Calculated properties

crystal & space group & system & functional & remark & result \\
\hline
KMoO$_{6}$I & P2$_{1}$/c & - & r2SCAN & - & E above hull 0.0 meV per atom; cohesive energy per atom 4.25 eV per atom; mass density 4.22 g/cm3; E$_{form}$ (SOC) -1.488 eV per atom \\
PtNiSc$_{2}$C & P4/mmm & - & r2SCAN & - & colour parameter L* 77; a* coordinate in CIELAB color space -8; CIELAB b* 9; C* (CIELAB color) 12 \\
AgMg(110) on Mo2C(101) (ζ-Fe2N structure) & - & - & r2SCAN+rVV10 & - & W$_{sep}$ 2.51 J/m^2; work of adhesion W$_{ad}$ (at most 2γ_metal) 2.18 J/m^2; Young–Dupré contact angle 0 deg; metal–substrate distance 2.02 Å \\
zinc-blende Si$_{0.5}$Ge$_{0.5}$ & F$\bar{4}$3m & substitutional Sb on the Si site complexed with substitutional B on the Ge site, alloy in an ordered configuration & HSE06 & - & E$_{b}$ ($\mathrm{B_{Ge}}^{-}$ + $\mathrm{Sb_{Si}}^{+}$ ⇌ ($\mathrm{B_{Ge}}$-$\mathrm{Sb_{Si}}$)$^{0}$, isolated defects minus complex) 0.47 eV \\
Pt$_{2}$Mn$_{3}$ & P4/mmm & - & PET-OMat-S (machine-learned potential) & not the ground state & min. optical phonon freq. at Γ (imag. as negative) 42.90 cm⁻¹ \\
BiNa$_{2}$RbF$_{6}$ & R3 & - & r2SCAN & - & electron band mass 0.95 mₑ \\
ordered Y$_{3}$IrTe$_{1.5}$Se$_{0.5}$ & C2/m & - & r2SCAN+rVV10 & - & n(Te 5p) per atom summed over filled states 4.6; DOS-weighted average of E − E$_{F}$ over occupied Te 5p states -3.54 eV; n(Se 4p) per atom summed over filled states 4.7; DOS-weighted average of E − E$_{F}$ over occupied Se 4p states -4.63 eV \\
Ga$_{6}$Co$_{7}$Zr$_{4}$ & Im$\bar{3}$m & - & r2SCAN & - & bulk modulus K 138 GPa \\
HfSiO$_{4}$ with a largely disordered BeNb overlayer, with 2 O/nm² at the interface & - & - & r2SCAN with HSE06 band edges & a learned potential made the glass; doubtful & hole barrier height 4.813 eV \\
ZrO$_{2}$ with an Y$_{3}$Zn overlayer & - & - & r2SCAN & a learned potential made the glass; this method failed a lab check: effective work function on HfO₂ & Φ$_{m}$,eff 3.622 eV \\
ordered BaZn$_{2}$Sn$_{0.5}$Si$_{1.5}$ & P$\bar{4}$m2 & 119Sn Mössbauer effect & r2SCAN & - & tin isomer shift referenced to SnO$_{2}$ or CaSnO$_{3}$ 2.17 mm/s; quadrupole splitting (QS) at the Sn site 1.89 mm/s; V$_{zz}$(Sn) -22.8 ×10²¹ V/m²; tin electric field gradient (EFG) asymmetry parameter 0.00 \\
NbRb$_{2}$O$_{3}$F & I4mm & - & r2SCAN & - & E above hull 0.0 meV per atom; cohesive energy per atom 5.26 eV per atom; mass density 4.73 g/cm3 \\